Calculated properties

[DFT (r2SCAN)] GeO2 (I4/m): unit cell volume = 272.4 Å³, number of atoms in the cell = 24
[DFT (PBEsol)] BaSrPdAg3Ga4 (I212121): unit cell volume (Z = 4) = 858.2 Å³
[DFT (r2SCAN)] chromium boride Cr5B4 (Pmmn): conventional cell volume (36 atoms) = 313.2 Å³, volume per atom = 8.700 Å³
[MACE-MPA-0 (machine-learned potential)] niobium vanadium oxide NbVO5 (Cm): unit-cell volume = 191.9 Å³, number of atoms in the cell = 14
[DFT (PBEsol)] Sc4GeO8 (C2/m): conventional cell volume = 307.8 Å³, number of atoms in the cell = 26
[DFT (PBEsol)] IrCoIn2 (P4/mmm): volume of the conventional unit cell = 62.39 Å³, number of atoms in the cell = 4
[DFT (r2SCAN)] Y4N2Te3 (Pnnm): unit-cell volume (Z = 2) = 468.4 Å³
[DFT (PBEsol)] ordered Cd0.5Zn0.5S (P3m1): cell volume (4 atoms) = 87.56 Å³
[rVV10] CH4N2S (Pmc21): unit cell volume = 342.0 Å³, number of atoms in the cell = 32
[DFT (r2SCAN)] LaIrSn3 (P4/nmm): unit-cell volume (10 atoms) = 255.9 Å³
[r2SCAN+rVV10] cobalt gallium germanide Co3Ga2Ge (Cmmm): unit-cell volume = 139.1 Å³, number of atoms in the cell = 12, volume per atom = 11.59 Å³
[DFT (LDA)] PtNiTe2 (R3m): volume of the unit cell (hexagonal axes, Z = 3) = 247.5 Å³
[r2SCAN+SOC] TiAl3-type TaNi3: cell volume = 95.99 Å³, number of formula units Z = 2
[DFT (PBEsol)] SrBiCuS3 (Cmcm): cell volume V = 526.6 Å³, number of atoms in the cell = 24, volume per atom = 21.94 Å³
[HSE06+D3(BJ)] gold fluoride AuF2 (Cmce): unit cell volume = 193.8 Å³, number of atoms in the cell = 12
[rVV10] ZrPtSe3Te (P3m1): unit cell volume = 153.0 Å³, number of atoms in the cell = 6
[DFT (r2SCAN)] AgMo2SbO8 (I-4): conventional cell volume = 310.3 Å³, number of atoms in the cell = 24
[DFT (PBEsol)] Ni2CuGa (P4/mmm): volume of the conventional unit cell (Z = 1) = 44.92 Å³, volume per atom = 11.23 Å³
[hybrid DFT (HSE06)] Ti6Nb2VZn3 (Cmmm): unit cell volume (Z = 2) = 389.9 Å³, volume per atom = 16.25 Å³
[DFT (r2SCAN)] lanthanum titanium vanadium oxide LaTiVO6 (P4mm): cell volume V (9 atoms) = 111.5 Å³
[DFT (r2SCAN)] niobium aluminum gallium carbide Nb6AlGaC2 (Amm2): unit cell volume = 298.8 Å³, number of formula units Z = 2, volume per atom = 14.94 Å³
[r2SCAN+rVV10] lithium indium gallium telluride Li8InGa7Te16 (P-4): unit cell volume = 956.5 Å³, number of formula units Z = 1
[PET-OMat-S (machine-learned potential)] lithium calcium gallium arsenide LiCa4GaAs4 (Cm): cell volume = 492.9 Å³, number of formula units Z = 2
[DFT (LDA)] ordered Ba0.5Sr0.5ZrO3 (R3m): conventional cell volume (hexagonal axes, 30 atoms) = 421.2 Å³